Calculated properties

formula & symmetry & theory & calculated direct band gap with SOC [eV] \\
\hline
BiCdInS4 & Imma & r2SCAN+rVV10 & 1.80 \\
CdSb₂O₆ & P-31m, #162 & DFT-r2SCAN & 2.77 \\
TaF₅ & C2/c, #15 & r2SCAN+rVV10 & 5.69 \\
Sr₂YPaP₄ & P2/m, #10 & r2SCAN+rVV10 & 0.58 \\